Compound & Space group & Theory & Result \\
\hline
LaZnGe2 & P21/m & r2SCAN meta-GGA & unit cell volume (8 atoms) 172.6 Å³ \\
MgNbOsAl & F-43m & N12 & volume of the conventional unit cell 244.5 Å³; number of formula units Z 4; volume per atom 15.28 Å³ \\
TiO & P-6m2 & revTPSS & cell volume V 19.32 Å³; number of formula units Z 1 \\
γ-MoC & P-6m2 & SCAN & volume of the conventional unit cell 20.60 Å³; number of atoms in the cell 2; volume per atom 10.30 Å³ \\
Sr2Sn3O8 & C2/m & rigid-ion Morse (force field) & unit cell volume 394.7 Å³; number of atoms in the cell 26 \\
Hf4Te3SH4Br4 & R3m & rev-vdW-DF2 & unit-cell volume (hexagonal axes, 48 atoms) 965.2 Å³ \\
HfSi5C5Sn & P3m1 & DFT (PBEsol) & unit cell volume (Z = 1) 154.8 Å³; volume per atom 12.90 Å³ \\
Nb2MoWSe10 & P-4m2 & r2SCAN meta-GGA & unit cell volume 413.8 Å³; number of formula units Z 1 \\
In2GaP3 & Cmc21 & PET-OMat-S+D3(BJ) (machine-learned potential) & unit-cell volume (24 atoms) 566.5 Å³; volume per atom 23.60 Å³ \\
SnSeO & P3_1 & DFT-LDA & unit-cell volume 209.1 Å³; number of formula units Z 3 \\
InOCl2 & C2/m & rev-vdW-DF2 & unit cell volume 444.5 Å³; number of atoms in the cell 16; volume per atom 27.78 Å³ \\
Y3Mg2C & Cmmm & r2SCAN meta-GGA & unit-cell volume 298.6 Å³; number of atoms in the cell 12; volume per atom 24.88 Å³ \\